DFT results

Within DFT (r2SCAN), hexagonal gallium zirconium nitride GaZr₃N₂ (P6₃/mmc) is found to have an absorption of a small sphere in water (400 to 700 nm) of 18 μm²/μm³ and an absorption of a small sphere in water (700 to 1350 nm) of 4.0 μm²/μm³.